Simulation summary

We ran r2SCAN+rVV10 on CsCu<sub>4</sub>Sb<sub>3</sub> (space group P4/mmm, No. 123) and found that its unit-cell volume is 179.9 Å³, its number of formula units Z is 1 and its volume per atom is 22.49 Å³. We ran DFT-r2SCAN on RhCu<sub>2</sub>Al (space group I4/mmm, No. 139) and found that its unit-cell volume is 101.0 Å³ and its number of atoms in the cell is 8. When Ag<sub>2</sub>GeS<sub>3</sub> (space group Cc, No. 9) is calculated with DFT-PBE, the unit-cell volume (Z = 4) is 549.9 Å³. When TiRhAs (space group F-43m, No. 216) is calculated with DFT-PBEsol, the unit-cell volume (Z = 4) is 197.4 Å³ and the volume per atom is 16.45 Å³. We ran MACE-MPA-0+D3(BJ) (machine-learned potential) on Mo3WSe4S4 (space group Cm) and found that its unit-cell volume is 458.0 Å³ and its number of formula units Z is 2. We ran MACE-MPA-0 (machine-learned potential) on YIn3N4 (space group R-3m) and found that its unit-cell volume (hexagonal axes, Z = 6) is 649.3 Å³. We ran r2SCAN+U on MnFe<sub>3</sub>(PO<sub>4</sub>)<sub>4</sub> (space group Pmn2<sub>1</sub>, No. 31) and found that its unit-cell volume (48 atoms) is 549.1 Å³. When Fe<sub>5</sub>RhIr<sub>2</sub> (space group I4/mmm, No. 139) is calculated with DFT-r2SCAN, the unit-cell volume is 210.4 Å³, the number of formula units Z is 2 and the volume per atom is 13.15 Å³. When B2 YRh (space group Pm-3m) is calculated with DFT-PBEsol, the unit-cell volume is 38.70 Å³ and the number of formula units Z is 1. We ran EAM (force field) on Ta<sub>4</sub>Co<sub>7</sub>Cu (space group C2/m, No. 12) and found that its unit-cell volume (Z = 2) is 313.4 Å³. We ran DFT-r2SCAN on Mg<sub>4</sub>ZnSe<sub>5</sub> (space group R-3m, No. 166) and found that its unit-cell volume (hexagonal axes) is 602.3 Å³, its number of formula units Z is 3 and its volume per atom is 20.08 Å³. We ran MACE-MPA-0 (machine-learned potential) on K2TaBiO6 (space group Amm2) and found that its unit-cell volume is 290.0 Å³, its number of formula units Z is 2 and its volume per atom is 14.50 Å³. When SnO<sub>2</sub> (space group P321, No. 150) is calculated with DFT-r2SCAN, the unit-cell volume is 321.0 Å³ and the number of atoms in the cell is 27. When PtSeTe (space group P3m1, No. 156) is calculated with optB88-vdW, the unit-cell volume is 72.23 Å³ and the number of formula units Z is 1. When BeO (space group I4/m) is calculated with DFT-HSE06, the unit-cell volume (Z = 8) is 126.7 Å³. When FeSn<sub>2</sub> (space group P4/mmm, No. 123) is calculated with DFT-r2SCAN, the unit-cell volume is 62.23 Å³ and the number of atoms in the cell is 3. When TaCu (space group P-6m2) is calculated with DFT (LDA), the unit-cell volume is 28.84 Å³, the number of atoms in the cell is 2 and the volume per atom is 14.42 Å³. We ran DFT-r2SCAN on Nb<sub>9</sub>PS<sub>8</sub> (space group P-6m2, No. 187) and found that its unit-cell volume (18 atoms) is 281.9 Å³. When tetragonal LaOF is calculated with DFT-PBEsol, the unit-cell volume is 94.11 Å³ and the number of atoms in the cell is 6. We ran PET-MAD-S 1.6 (machine-learned potential) on ScInO<sub>3</sub> (space group P6<sub>3</sub>/mmc, No. 194) and found that its unit-cell volume (Z = 2) is 129.5 Å³. When SnGe (space group Pmma, No. 51) is calculated with PET-MAD-S 1.6 (machine-learned potential), the unit-cell volume is 116.4 Å³ and the number of formula units Z is 2. We ran DFT-r2SCAN on TiV<sub>2</sub>B<sub>4</sub>C (space group P6<sub>3</sub>/mmc, No. 194) and found that its unit-cell volume is 133.6 Å³ and its number of atoms in the cell is 16. We ran MACE-MPA-0 (machine-learned potential) on In<sub>3</sub>NAs<sub>2</sub> (space group Imm2, No. 44) and found that its unit-cell volume (Z = 2) is 289.3 Å³ and its volume per atom is 24.11 Å³. When Li2IrReO6 (space group R-3) is calculated with DFT-PBE, the unit-cell volume (hexagonal axes) is 305.7 Å³, the number of formula units Z is 3 and the volume per atom is 10.19 Å³.